| crystal | symmetry | system | theory | remark | result |
|---|---|---|---|---|---|
| Ti2PdN | Cmcm | - | r²SCAN | - | density 7.09 g/cm³ |
| AuCl2 | P-1 | - | HSE | - | calculated band gap 1.4 eV |
| La2YNi2 | P4/mbm | - | r²SCAN | - | states at the Fermi level 0.95 per eV per atom |
| GaPt6Sb | P4/mmm | - | r²SCAN | metallic, and in good metals electrons carry most of the heat | bulk over shear modulus 4.05; longitudinal sound speed 4.08 km/s; transverse sound speed 1.76 km/s; mean sound speed 1.98 km/s; Debye temperature 236 K; minimum lattice thermal conductivity 0.67 W/(m K) |
| TiBa3Se5 | I4/mcm | - | r²SCAN | - | density 5.063 g/cm³; mean distance to the nearest neighbour 2.795 Å; lattice constant a 8.803 Å; lattice constant c 14.47 Å; mean distance from the Ti site to its 4 nearest neighbours 2.360 Å |
| GaAlF6 | R-3 | Pm on Ga's site | r2SCAN with HSE06 band edges | further charges may be stable | unpaired electrons outside 4f shells (charge +1) 1; unpaired electrons outside 4f shells (charge 0) 0.00; unpaired electrons outside 4f shells (charge -2) 0.00 |
| NiScSi | Pnma | - | r²SCAN | - | rms displacement at 298 K (Sc, a) 0.070 Å; rms displacement at 298 K (Sc, b) 0.074 Å; rms displacement at 298 K (Sc, c) 0.073 Å; rms displacement at 298 K (Ni, a) 0.091 Å; rms displacement at 298 K (Ni, b) 0.071 Å; rms displacement at 298 K (Ni, c) 0.071 Å |
| Sr5Sb4 | Cmce | - | r2SCAN+rVV10 | - | energy above hull 0.0 meV/atom; cohesive energy 3.58 eV/atom; density 4.84 g/cm³; formation energy with spin-orbit coupling -1.255 eV/atom |
| ordered Mg0.5Cd0.5Se | I-42d | - | r2SCAN+rVV10 | - | density 4.51 g/cm³; cohesive energy 3.22 eV/atom |
| NbTh3N6 | Cmc2_1 | - | HSE | - | sizes of the largest moments within atomic spheres (N) 0.34 μB |
| SrVSi2O6 | C2/c | - | HSE | - | sizes of the largest moments within atomic spheres (V) 2.27 μB |
| LiGeTe2 | P-1 | - | r²SCAN | - | net moment 0.0 μB per atom |
| DyKO2 | R-3m | - | r²SCAN | - | mean Bader charge (K) 0.81 e; mean Bader charge (Dy) 2.11 e; mean Bader charge (O) -1.46 e |
| Ru2LaGeP | I4mm | (001) biaxial strain, ε_∥ = +2%, ε_⊥ = 0 | HSE | - | lowest optical phonon at the zone centre (negative if imaginary) 106.5 cm⁻¹ |
| CaPd2AsP | I4mm | - | r²SCAN | metallic, and in good metals electrons carry most of the heat | electronic thermal conductivity by Wiedemann Franz at 300 K 30 W/(m K); bulk over shear modulus 2.68; longitudinal sound speed 4.90 km/s; transverse sound speed 2.45 km/s; mean sound speed 2.75 km/s; Debye temperature 313 K; minimum lattice thermal conductivity 0.80 W/(m K) |
| AlAg3Mg | P2_1/c | - | r²SCAN | - | states at the Fermi level per eV per atom of its element (Ag 4d) 0.048; states at the Fermi level per eV per atom of its element (Al 3p) 0.52 |
| Ga2GeO4F2 | Pnma | at T = 300 K | r²SCAN | - | median free path (heat carriers) 110 nm; median speed (heat carriers) 3.6 km/s; median lifetime (heat carriers) 26 ps |
| Al2BiSb | I-42d | Sb on Al's site | r2SCAN+rVV10 with HSE06 band edges | - | transition level above valence band (+2/+1) 0.38 eV; transition level below conduction band (+2/+1) 0.89 eV; transition level above valence band (+1/0) 0.73 eV; transition level below conduction band (+1/0) 0.54 eV; transition level above valence band (0/-1) 1.21 eV; transition level below conduction band (0/-1) 0.06 eV |
| RhCoTlSe3 | P2_1/m | - | r²SCAN | - | field gradient Vzz (Tl) 5.87 ×10²¹ V/m²; field gradient's asymmetry (Tl) 0.99; field gradient Vzz (Co) -4.54 ×10²¹ V/m²; field gradient's asymmetry (Co) 0.40; quadrupole coupling size (Co) 46.1 MHz; highest NQR line (Co) 9.70 MHz |
| AuSb2Se | Pmmm | - | r²SCAN | - | nearest neighbours (Au–Sb) 2.86 Å; nearest neighbours (Sb–Se) 2.86 Å |
| Cr4InMnSe8 | F-43m | - | r²SCAN | - | field gradient Vzz (Mn) 0.00 ×10²¹ V/m²; field gradient Vzz (In) 0.00 ×10²¹ V/m²; field gradient Vzz (Cr) -0.94 ×10²¹ V/m²; field gradient's asymmetry (Cr) 0.00; quadrupole coupling size (Cr) 3.40 MHz; highest NQR line (Cr) 1.70 MHz |
| Ia-3 In2O3(110) on P213 RuGe(110) | - | - | r2SCAN+rVV10 | - | work of separation 1.82 J/m²; shortest distance across 1.80 Å; interface dipole -0.93 eV |
| NiHf2Ge2 | C2/m | - | r²SCAN | - | mean Bader charge (Hf) 1.48 e; mean Bader charge (Ni) -0.75 e; mean Bader charge (Ge) -1.10 e |
| BaCo2As2O8 | P-1 | - | r2SCAN+U | - | electrons per atom (filled shells, As 4p) 1.2; band centre from the valence band top (filled shells, As 4p) -5.22 eV; electrons per atom (filled shells, O 2p) 5.1; band centre from the valence band top (filled shells, O 2p) -2.97 eV |